{"formula": "F-43m BN(110) on Fm-3m TiN(100)", "xc": "r2SCAN+rVV10", "remark": "carriers leaked into the film; this method missed its lab check", "out-of-plane static dielectric constant of the film": 7.14}
{"formula": "SiSeS", "sg": "Ima2", "xc": "r2SCAN+rVV10", "cell volume per atom [Å³/atom]": 26.3}
{"formula": "Sr2ZrO4", "sg": "Pbam", "case": "Li on Sr's site", "xc": "r2SCAN with HSE06 band edges", "E_ZPL (electron capture, initial charge 0) [eV]": 4.07, "relaxation energy for electron capture in charge state 0 [eV]": 1.32, "mean energy of the phonons coupled to electron capture by a center of charge 0 [meV]": 45, "lower limit of the Huang-Rhys parameter for electron capture at q = 0": 29.1, "classical barrier for nonradiative electron capture in the 0 charge state [eV]": 1.42, "emission maximum assuming radiative electron capture by a center of charge 0 [eV]": 2.75}
{"formula": "Ru2Si", "sg": "Pnma", "xc": "r2SCAN+D3(BJ)", "density of states within about 0.4 eV of the Fermi energy [states/eV per atom]": 0.727}
{"formula": "BaNi3Al2", "sg": "P6/mmm", "xc": "DFT (r2SCAN)", "width of the hyperbolic frequency range [eV]": 0.00, "average interband dielectric loss factor ε″ over the 800–2500 nm band": 40}
{"formula": "BiMn2O2(PO4)", "sg": "Pnma", "xc": "hybrid DFT (HSE06)", "largest absolute integrated magnetization in any Mn atomic sphere [μ_B]": 4.19}
{"formula": "ScIrZn4", "sg": "F-43m", "xc": "r2SCAN shifted to the HSE06 gap", "long-wavelength refractive index": 4.63, "high-frequency dielectric constant": 21.4, "real part of the complex refractive index at 589 nm": 5.41, "energy at which direct absorption first reaches 1 per micrometre [eV]": 1.01, "computed absorption onset relative to the band gap [eV]": 0.03, "energy at which direct absorption first reaches 10 per micrometre [eV]": 1.42}
{"formula": "(100)-oriented Bi4O7 surface", "sg": "P-1", "case": "outermost layer a half layer of Bi2O2, subsurface 3 O and, on the other side, outermost layer a half layer of Bi2O2, subsurface BiO2", "xc": "DFT (r2SCAN)", "mean E_surf [J/m^2]": 0.64, "lowest empty surface level below the bottom of the conduction band [eV]": 0.44, "average isotropic surface stress (positive = tensile) [N/m]": 0.9}
{"formula": "C20H14N4O4", "sg": "P-1", "xc": "r2SCAN+rVV10", "B/G": 3.01, "longitudinal wave velocity [km/s]": 3.72, "vt [km/s]": 1.79, "average sound velocity [km/s]": 2.01, "ΘD [K]": 279, "glass limit of κ_lat [W/(m·K)]": 0.89}
{"formula": "Ga2Al2N3P", "sg": "P3m1", "xc": "hybrid DFT (HSE06)", "lowest zone-center optical phonon frequency (negative if imaginary) [1/cm]": 77.16}
{"formula": "In4NPAs2", "sg": "P3m1", "xc": "hybrid DFT (HSE06)", "remark": "doubtful: it includes the strain energy of another functional's geometry", "ΔEf [eV atom⁻¹]": -0.08}
{"formula": "MgBe4TeSe4", "sg": "Cc", "xc": "r2SCAN+rVV10", "cell volume per atom [Å³/atom]": 19.8}